First-principles data

Within TM, PdB (Cmcm) is found to have a unit cell volume of 81.34 Å³ and a number of formula units Z of 4.
Ga5NAs4 (R3m) was studied in DFT-PBE, where its unit cell volume (hexagonal axes) equals 640.2 Å³ and its number of formula units Z equals 3.